First-principles data

At the BEEF-vdW level, KGaSiS4 (I-4) shows a volume of the unit cell (14 atoms) of 362.6 Å³ and a volume per atom of 25.90 Å³.
According to PET-OMat-S (machine-learned potential), AlSb (F-43m) has a conventional cell volume (8 atoms) of 241.8 Å³.
At the r2SCAN+D3(BJ) level, rhombohedral AlTe (R3m) shows a unit cell volume (hexagonal axes) of 374.9 Å³ and a number of atoms in the cell of 12.
At the DFT (PBEsol) level, rhombohedral ScInGaCrO6 (R3) shows a unit cell volume (hexagonal axes, 30 atoms) of 325.1 Å³.
At the PBE+U level, orthorhombic LiMnIrO4 (Imma) shows a unit-cell volume of 319.8 Å³ and a number of formula units Z of 4.
According to DFT (PBEsol), CaY3Pt4Cd2 (C2) has a volume of the conventional unit cell of 425.2 Å³ and a number of atoms in the cell of 20.
At the r2SCAN+U level, hexagonal BeNiAl4O8 (P63mc) shows a conventional cell volume (Z = 2) of 246.7 Å³ and a volume per atom of 8.810 Å³.
At the DFT (PBEsol) level, orthorhombic Ti2Co3NiSi4 (C222) shows a volume of the conventional unit cell of 249.8 Å³, a number of formula units Z of 2 and a volume per atom of 12.49 Å³.
At the MACE-MPA-0 (machine-learned potential) level, Mg6NAsBi2 (Fm-3m) shows a volume of the unit cell (40 atoms) of 851.3 Å³.
According to PET-OMat-S (machine-learned potential), cubic NbV4Rh (F-43m) has a cell volume V of 346.3 Å³ and a number of formula units Z of 4.
According to r2SCAN meta-GGA, Zr5Pd9P7 (Amm2) has a unit-cell volume (42 atoms) of 661.1 Å³.
According to GFN1-xTB (tight binding), zincblende InP has a unit-cell volume of 213.3 Å³ and a number of formula units Z of 4.
At the DFT (PBE) level, monoclinic CsAcI4 (P2/c) shows a volume of the unit cell of 736.3 Å³ and a number of formula units Z of 2.
At the PBE+D3 level, Li2Ca4AgCd (R-3m) shows a unit cell volume (hexagonal axes) of 664.9 Å³ and a number of formula units Z of 3.
According to r2SCAN meta-GGA, rhombohedral CaZnP2 (R-3m) has a unit cell volume (hexagonal axes) of 238.3 Å³ and a number of atoms in the cell of 12.
At the r2SCAN meta-GGA level, orthorhombic LaFeO3 shows a unit-cell volume (Z = 4) of 242.8 Å³ and a volume per atom of 12.14 Å³.
At the DFT (PBE) level, rocksalt GeSe shows a unit-cell volume (8 atoms) of 180.5 Å³.
At the r2SCAN+rVV10 level, tetragonal Hf2Co2Ag (P4/mbm) shows a unit cell volume (10 atoms) of 156.1 Å³ and a volume per atom of 15.61 Å³.
According to DFT (PBEsol), rhombohedral Pd2PtH2 (R3m) has a unit cell volume (hexagonal axes) of 150.3 Å³, a number of formula units Z of 3 and a volume per atom of 10.02 Å³.
According to DFT-LDA, trigonal GaBBi2 (P3m1) has a cell volume V of 99.29 Å³, a number of formula units Z of 1 and a volume per atom of 24.82 Å³.
At the PET-OMat-S (machine-learned potential) level, monoclinic Ti2V6C4As3P (Cm) shows a volume of the conventional unit cell of 386.6 Å³ and a number of formula units Z of 2.
According to DFT (PBEsol), tetragonal ordered Sc0.5Al0.5N (P4/mmm) has a unit cell volume of 39.79 Å³, a number of atoms in the cell of 4 and a volume per atom of 9.948 Å³.
At the DFT (PBEsol) level, ZrGeO4 (P21/c) shows a unit-cell volume (12 atoms) of 132.0 Å³ and a volume per atom of 11.00 Å³.
At the DFT (PBEsol) level, ZrCrCSi (R3m) shows a cell volume V (hexagonal axes, Z = 3) of 157.1 Å³.